DFT results

r²SCAN with HSE06 band edges gives substitutional boron on the tin site (B_Sn) in orthorhombic dicalcium stannide (in the growth that favours it most) a formation energy with the Fermi level at midgap of 1.89 eV.

r²SCAN+rVV10 with HSE06 band edges predicts that a vacancy on the oxygen sublattice (V_O) in tritin tetraoxide (space group No. 14) (site 4e at 0.23 0.68 0.5, in the growth that favours it most) (remark: further charges may be stable) has a formation energy with the Fermi level at midgap of 1.49 eV.